First-principles data

RbBiCu₂F₈ [I422] was studied in r2SCAN meta-GGA, where its volume of the conventional unit cell (Z = 2) equals 358.6 Å³.
Pb3O2 [P21/m] was studied in r²SCAN+rVV10, where its volume of the conventional unit cell equals 1801 Å³, its number of formula units Z equals 16 and its volume per atom equals 22.51 Å³.
Nb₁₀CoRh [C2/m] was studied in HSE06 hybrid DFT, where its volume of the conventional unit cell equals 401.4 Å³, its number of formula units Z equals 2 and its volume per atom equals 16.72 Å³.
Within rev-vdW-DF2, YP [Fm-3m] is found to have a volume of the conventional unit cell of 180.0 Å³ and a number of atoms in the cell of 8.